Calculated properties

1. Zn2InTaN4 (Pmn2_1, #31): GW (G0W0@r²SCAN) calculated direct gap Eg^dir 3.17 eV, quasiparticle residue at the top of the valence band 0.77, Z factor at the conduction band edge 0.81, calculated band-gap energy (incl. SOC) 2.95 eV, calculated minimum vertical band gap in the presence of SOC 3.17 eV